Simulation summary

CaAu4Zn2Sn (R-3m)
functional: DFT-r2SCAN
nearest-neighbour bond length d(Au–Zn): 2.57 Å
nearest-neighbour bond length d(Au–Sn): 2.93 Å
nearest-neighbour bond length d(Ca–Au): 3.12 Å

monoclinic Au3Ba6Sb (P2_1/m, No. 11)
functional: DFT-r2SCAN
nearest-neighbour bond length d(Ba–Au): 3.23 Å
nearest-neighbour bond length d(Ba–Sb): 3.53 Å